Crystal, Symmetry, Method, Remark, Result
N₃YZr₂, "P-3m1, trigonal", optB88-vdW, -, cell volume V 77.41 Å³; number of formula units Z 1; volume per atom 12.90 Å³
zinc tin nitride (ZnSnN₂), "R3m, rhombohedral", PET-MAD-S 1.6 (machine-learned potential), -, cell volume V (hexagonal axes) 162.8 Å³; number of atoms in the cell 12; volume per atom 13.57 Å³
BrClNpSe₂, "P-1, triclinic", r²SCAN+rVV10, -, cell volume V (Z = 2) 298.5 Å³
AlGa₃Hf₃, "Cmcm, orthorhombic", r²SCAN, -, cell volume V 502.3 Å³; number of atoms in the cell 28; volume per atom 17.94 Å³
CaMgTe₂, "R-3m, rhombohedral", r²SCAN+rVV10, -, cell volume V (hexagonal axes) 347.0 Å³; number of formula units Z 3
Al₃InSc₂Te₈, "C2/m, monoclinic", PET-MAD-S 1.6 (machine-learned potential), -, cell volume V 852.8 Å³; number of formula units Z 2; volume per atom 30.46 Å³
AgCu₃O₂, "R-3m, rhombohedral", SevenNet-l3i5 (machine-learned potential), doubtful: it relaxed to a cell whose proportions differ from the given one's by over 8%, "cell volume V (hexagonal axes, 18 atoms) 260.9 Å³"
Ag₂Br₄Zn, "P-42m, tetragonal", PET-OMat-S+D3(BJ) (machine-learned potential), -, cell volume V 203.8 Å³; number of atoms in the cell 7
F₂Ge₄KMg₂NaO₁₀, "C2/m, monoclinic", r²SCAN, -, cell volume V 536.7 Å³; number of formula units Z 2; volume per atom 13.42 Å³
TlAsSe2, P21/c, optB86b-vdW, -, cell volume V 1755 Å³; number of formula units Z 16
AuMnPt₂, "P4/mmm, tetragonal", r²SCAN, -, cell volume V 62.24 Å³; number of formula units Z 1; volume per atom 15.56 Å³
Cu3In2AlO6, C2/m, LDA, -, cell volume V 288.6 Å³; number of atoms in the cell 24
AsCo₃GaSiTa₃, "C222, orthorhombic", r²SCAN, -, cell volume V 538.6 Å³; number of atoms in the cell 36
AgGe₃Rh₂Sc₃, "Amm2, orthorhombic", r²SCAN+SOC, -, cell volume V (18 atoms) 306.8 Å³
AuInMg₂, "Cmmm, orthorhombic", r²SCAN, -, cell volume V (Z = 2) 157.8 Å³
AgCa₂Zn, "Amm2, orthorhombic", PBEsol, -, cell volume V 206.0 Å³; number of formula units Z 2; volume per atom 25.75 Å³
Ga₂HfZn, "I4/mmm, tetragonal", r²SCAN, -, cell volume V 263.5 Å³; number of atoms in the cell 16
Bi₂CHf₂, "R-3m, rhombohedral", r²SCAN+rVV10, -, "cell volume V (hexagonal axes, Z = 3) 330.5 Å³"
HfN₆Nb₅, "C2/m, monoclinic", SevenNet-0 (machine-learned potential), -, cell volume V (Z = 2) 266.4 Å³
Hf₂N₅Ti₂Zr, "I4/mmm, tetragonal", r²SCAN, -, cell volume V 219.6 Å³; number of atoms in the cell 20
B2 MgPd, -, SCAN, -, cell volume V 30.85 Å³; number of atoms in the cell 2
AsCaCdCl, "P-6m2, hexagonal", SCAN, -, cell volume V 113.4 Å³; number of atoms in the cell 4
Ag3CuIn4Te8, P-4, PBEsol, -, cell volume V 513.9 Å³; number of atoms in the cell 16
As₂Ga₄PSb, "P-4m2, tetragonal", PET-OMAD-S (machine-learned potential), -, cell volume V 186.8 Å³; number of atoms in the cell 8; volume per atom 23.35 Å³
sulphur (S), "P3₁21, trigonal", PBE+D3(BJ), -, cell volume V (3 atoms) 70.43 Å³
AgCdAsO4, Fdd2, r²SCAN, -, cell volume V 763.3 Å³; number of atoms in the cell 56
cadmium hafnate (CdHfO₃), "R3c, rhombohedral", SevenNet-l3i5 (machine-learned potential), -, cell volume V (hexagonal axes) 392.2 Å³; number of atoms in the cell 30
alpha-cesium monoantimonide, -, r²SCAN, -, cell volume V 773.3 Å³; number of formula units Z 8
B₄Ca₅O₁₄Se, "P4/mnc, tetragonal", r²SCAN, -, cell volume V (48 atoms) 524.2 Å³; volume per atom 10.92 Å³
HfSSe₃Sn, "P1, triclinic", PBEsol, -, cell volume V (Z = 2) 265.9 Å³
Sr2PdCd, P4/mmm, r²SCAN, -, cell volume V 115.7 Å³; number of atoms in the cell 4
Cu₂Mg₃Zn, "P4/mmm, tetragonal", r²SCAN, -, cell volume V 95.16 Å³; number of formula units Z 1